According to r2SCAN+rVV10, PdAu2Bi4 (space group R-3m, no. 166) has a σ_abs/V for a small spherical nanoparticle in water at λ = 400–700 nm of 16 μm²/μm³ and a σ_abs/V for a small spherical nanoparticle in water at λ = 700–1350 nm of 3.5 μm²/μm³.

At the r2SCAN meta-GGA level, La2RhAuZn (space group P2_1/m, no. 11) shows a σ_abs/V for a small spherical nanoparticle in water at λ = 400–700 nm of 17 μm²/μm³ and a σ_abs/V for a small spherical nanoparticle in water at λ = 700–1350 nm of 6.1 μm²/μm³.